{"compound": "βII-Li2MnO4Si", "method": "r²SCAN", "magnetic moment per formula unit [μB]": 0.00}
{"compound": "orthorhombic Au3Ga2Rb", "space_group": "Pnma", "method": "r²SCAN", "net magnetic moment [μB/formula unit]": 0.00}
{"compound": "FeCoMn", "space_group": "P3m1", "method": "GGA-PBEsol", "remark": "doubtful", "total magnetic moment [μB/formula unit]": 0.22}
{"compound": "hexagonal Be3EuO4", "space_group": "P-62c", "method": "r²SCAN", "total magnetic moment [μB per formula unit]": 7.00}